Calculated properties

formula	symmetry	system	method	remark	theoretical VBM–CBM gap [eV]
orthorhombic RbY(TeO3)2	Pnma	geometry: r2SCAN	DD-RSH-CAM with spin-orbit coupling	-	5.76
rhombohedral TlHf2V3O12 (thallium hafnium vanadium oxide)	R-3c	-	HSE06	-	4.21
Cu2Ga2TaSe5	R-3m	-	r2SCAN+rVV10	-	0.00
tetragonal PbTiO3	-	[001]–[100] shear strain: +1.5%	DD-RSH-CAM	doubtful: differences from other cells or methods may come from unequal k-meshes, smearings or other settings	3.85
triclinic ordered In0.5Ga0.5BAs2	P1	ε_biax = +0.75% in the (001) plane	evGW0@r2SCAN	-	0.54
trigonal HfSn3SSe7	P3m1	-	HISS	-	1.42
rhombohedral CmBr2F	R3m	-	HSE06	-	4.72
hexagonal ordered NaSe0.5S0.5	P6_3mc	+1.6% biaxial strain in (10-10), no Poisson relaxation	DSH	-	2.51
hexagonal Pd2BiTe (palladium bismuth telluride)	P-6m2	[1-100] axis strained uniaxially by -2.4%	HISS	-	0.00
rhombohedral NaErS2 (sodium erbium sulfide)	R-3m	-	GW (G₀W₀@r2SCAN)	4f levels left out	4.08
tetragonal Sc2ZrWO8 (scandium zirconium tungsten oxide)	I-4	-	r²SCAN	-	3.14
trigonal GeSi8As3	P3m1	-	HSE06	-	0.89